{"compound": "BaNi9As5", "space_group": "P6_3/mmc", "method": "DFT (r2SCAN)", "elastic tensor component C11 [GPa]": 225, "elastic tensor component C12 [GPa]": 101, "elastic tensor component C13 [GPa]": 112, "elastic tensor component C33 [GPa]": 210, "elastic tensor component C44 [GPa]": 63.1}
{"compound": "trigonal MgAl2C2(10-11) deposited on orthorhombic Ba2ZnAs2(010)", "method": "r2SCAN+rVV10 with HSE06 band edges", "barrier height for holes going from the film to the substrate [eV]": -0.03, "barrier height for electrons going from the substrate to the film [eV]": 1.38}
{"compound": "Ga7AlAs8", "space_group": "F-43m", "method": "DFT (r2SCAN)", "maximum Pockels coefficient r_max [pm/V]": 2.46, "maximum n³r [pm/V]": 91.4, "maximum electro-optic figure of merit n³r/ε (ε along the field) [pm/V]": 6.98, "n": 3.335}
{"compound": "Hg0.5625Mg0.4375S0.75Te0.25/Zn0.6875Mg0.3125Se0.625Te0.375 heterostructure on a (001) InP substrate", "method": "HSE06 with spin–orbit coupling", "barrier height for electrons going from the first layer to the second layer [eV]": 1.061, "barrier height for holes going from the first layer to the second layer [eV]": -0.140, "calculated band gap E_g of the first layer [eV]": 1.201, "calculated band gap E_g of the second layer [eV]": 2.122}
{"compound": "monoclinic Ga2S3", "space_group": "Cc", "system": "-0.5% uniaxial strain along [010]", "method": "hybrid DFT (HSE06)", "lowest zone-center optical phonon frequency (negative if imaginary) [cm^-1]": 73.10}
{"compound": "C8H10N4O2", "space_group": "P2_1/c", "method": "r2SCAN+rVV10", "m*_DOS (electrons) [m_0]": 5.1, "N_c at 300 K [cm^-3]": 2.9e+20, "energy separation between the two lowest conduction bands [eV]": 0.00, "m_h [m_0]": 4.6, "density-of-states mass m_d* for holes [m_0]": 8.0, "N_V (300 K) [cm^-3]": 5.7e+20}
{"compound": "La4Ga3Al", "space_group": "Pmm2", "method": "DFT (r2SCAN)", "modulus of rigidity (G) [GPa]": 21.2, "elastic modulus [GPa]": 55.4, "Poisson's ratio": 0.30, "mass per unit volume [g/cm3]": 5.78, "modulus of hydrostatic compression [GPa]": 46.9, "Ranganathan–Ostoja-Starzewski anisotropy index": 3.0}
{"compound": "La3Sn2O", "space_group": "Pnma", "method": "DFT (r2SCAN)", "occupation n_5p per Sn atom": 3.0, "centroid of the occupied Sn 5p PDOS (E_F = 0) [eV]": -0.98, "occupation n_2p per O atom": 4.7, "centroid of the occupied O 2p PDOS (E_F = 0) [eV]": -4.44}